First-principles data

DFT (r2SCAN) gives CaLa2PdO6 (space group P2_1/c, no. 14) (evaluated at temperature T = 600 K) a force from third-order IFCs as % of that from second-order IFCs at classical thermal displacements of 21, a four-phonon share of heat-carrying phonon scattering in per cent of 17 and a percentage of κ_lat carried by phonon coherences of 29.
DFT (r2SCAN) predicts that gamma-K2CO3 has an electron DOS mass mde of 0.62 m_0, an effective conduction band density of states (300 K) of 1.2e+19 per cm³, an energy separation to the next conduction band of 1.03 eV, a mh of 7.6 m_0, a DOS effective mass m*_DOS (holes) of 13 m_0 and a Nv at 300 K of 1.1e+21 per cm³.
r²SCAN and r²SCAN+rVV10 gives Ag2CdSiTe3S (space group Cm, no. 8) a refractive index for light polarized at θ = 72° from z and φ = 180° from x of 2.800, an index of refraction for b-polarized light of 2.945 and a refractive index for light polarized at θ = 18° from z and φ = 0° from x of 2.950.
DFT (r2SCAN) gives Ti6CrBi2 (space group P-62m) a volume scaling exponent of the magnetic moment of 3.56 and a modulus of hydrostatic compression of 93.5 GPa.
r²SCAN+rVV10 gives CeSb3S6 (space group P2_1/m, no. 11) a Nv at 300 K of 3.4e+20 per cm³, a valence-band separation Ev1 − Ev2 within the VBM spin channel of 0.00 eV and an energy separation between the spin-up and spin-down valence-band maxima of 1.03 eV.
hybrid DFT (HSE06) gives Tl2SeO4 (space group P2_12_12_1, no. 19) a calculated electronic band gap of 4.60 eV.
r²SCAN+rVV10 gives BaLaAgTe2S (space group Cmcm, no. 63) (evaluated at temperature T = 600 K) a frequency below which phonons contribute 50% of κL of 35 1/cm and a frequency below which phonons contribute 90% of κL of 90 1/cm.
DFT (r2SCAN) predicts that Li6OF4 (space group Cmcm) has an electron effective mass along [010] of 0.76 m_0, an electron effective mass along the a axis of 1.0 m_0 and an electron effective mass along c of 1.8 m_0.